DFT results

We ran PET-OMat-S (machine-learned potential) on a neutral Au antisite on the Al site (AuAl) in Al3AuHf3NiPd in P3 (pure-element reservoirs, 27-atom supercell) and found that its ΔEf is 0.35 eV.